Simulation summary

CuSiO3·H2O [R-3]
functional: SCAN
Cu spin moment: 0.73 Bohr magnetons